Calculated properties

Compound; Space group; Functional; Result
rhombohedral YNi2Ga; R-3m, no. 166; r2SCAN meta-GGA; "cell volume (hexagonal axes) 198.6 Å³; number of formula units Z 3; volume per atom 16.55 Å³"
cubic Ca3Cd8; Im-3m, no. 229; r2SCAN meta-GGA; cell volume (Z = 4) 1119 Å³
tetragonal Ni5Au2Sb; I4/mmm, no. 139; r2SCAN meta-GGA; "cell volume 212.4 Å³; number of atoms in the cell 16"
PtIrGeSi; Pm; DFT (PBEsol); cell volume (Z = 2) 120.9 Å³